Simulation summary

Compound; Symmetry; Case; Functional; Result
TiNb2C2; C2/c; (110) surface, 13.3 Å film; DFT-PBEsol; electronic density of states near the Fermi level (within about 0.2 eV) 0.538 states/eV per atom
cubic perovskite potassium trifluoromagnesate; -; valence-band holes; r2SCAN+SOC; "Seebeck coefficient S at T = 900 K and doping concentration 1e+18 cm⁻³ 909 μV K⁻¹; Seebeck coefficient S at T = 900 K and doping concentration 1e+19 cm⁻³ 710 μV K⁻¹; Seebeck coefficient S at T = 900 K and doping concentration 1e+20 cm⁻³ 512 μV K⁻¹; Seebeck coefficient S at T = 900 K and doping concentration 1e+21 cm⁻³ 314 μV K⁻¹"